First-principles data

crystal, symmetry, system, theory, remark, result
Cu₃PtY₃, "Imm2, no. 44", -, r2SCAN, -, yttrium 4d occupation number per atom 2.1; EF-referenced center of mass of the occupied Y 4d partial DOS -2.22 eV; platinum 5d occupation number per atom 9.1; EF-referenced center of mass of the occupied Pt 5d partial DOS -3.68 eV; copper 3d occupation number per atom 9.7; EF-referenced center of mass of the occupied Cu 3d partial DOS -3.21 eV
MnO3, Ama2, "double counting: following, bands: pbesol, kelvin: 600", PBEsol+DMFT at 600 K, -, "magnetic-ion character at the poorer band edge in DMFT, set to 0 if gapless or if a wide band determines the gap 0.00 %"
La₈P₃SeS₄, "R3̄m, no. 166", -, r2SCAN+rVV10, -, La–S nearest-neighbor distance 2.93 Å; La–P nearest-neighbor distance 2.96 Å; La–Se nearest-neighbor distance 3.03 Å
Lu₀.₂₅Sc₀.₇₅VO₄, "I4₁/amd, no. 141", statistically disordered mixed crystal, HSE06, -, computed electronic band gap 4.23 eV
"amorphous Si:H (48 at.% H, ρ = 2.115 g/cm³)", -, -, r2SCAN+rVV10, a learned potential made the glass, "constant-volume specific heat (harmonic approximation, 500 K) 1.20 kJ/(kg K); constant-volume specific heat (harmonic approximation, 600 K) 1.27 kJ/(kg K)"
InRb₃H₆, "Fm3̄m, no. 225", -, PBEsol, -, lowest zone-center optical phonon frequency (negative if imaginary) -281.7 cm⁻¹; ε∞ (isotropic average) 3.535; long-wavelength refractive index n∞ averaged over polarisation directions 1.880; extraordinary minus ordinary refractive index 0.000
alpha-GaN, -, (Fᵢ–Mn(Ga)) defect complex, HSE06, Mn_Ga–F_i can rearrange into a lower defect, (−1/−2) charge transition level above the VBM 2.99 eV; (−1/−2) charge transition level below the CBM 0.21 eV
Rh₇Sc, "Fm3̄m, no. 225", -, r2SCAN, -, real part of the dielectric constant at a wavelength of 633 nm -29; imaginary part of the dielectric constant at a wavelength of 633 nm 25
shandite Tl₂Rh₃S₂, -, -, r2SCAN, -, superconducting energy gap 0.45 meV; spread in the pairing gap Δ 39 %; London length λL 86 nm; coherence length 89 nm; phonon-enhanced Sommerfeld coefficient 17 mJ/(K² mol of formula units); DOS at EF summed over both spin channels 0.62 per eV per atom
AlGa₂Sc₂, "P4/mbm, no. 127", -, r2SCAN, -, Bader partial charge averaged over Sc sites 1.48 e; Bader partial charge averaged over Ga sites -1.75 e; Bader partial charge averaged over Al sites 0.54 e
Ag₂Cu₂Ni, "Cm, no. 8", -, WC, -, enthalpy of formation 0.18 eV/atom
SF₇B, "Cmc2₁, no. 36", (0 1 0)-oriented surface, r2SCAN+rVV10, -, surface formation energy 0.18 J m⁻²
PuLaCl₆, "P6̄, no. 174", -, r2SCAN+rVV10, -, enthalpy of formation -2.69 eV/atom
SnGaInCa, "Pmmm, no. 47", -, r2SCAN, -, ρλ along the worst axis 13.9 ×10⁻¹⁶ Ω m²
hexagonal WN (101̄2) with an AlB2-type YSi₂ (101̄0) overlayer, -, -, r2SCAN+rVV10, -, minimum interfacial distance 2.51 Å; contact potential difference 0.207 eV
AlGa₂V₈, "C2/m, no. 12", -, r2SCAN, -, fractional change in magnetic moment per fractional change in volume 4.14; bulk modulus of elasticity 143 GPa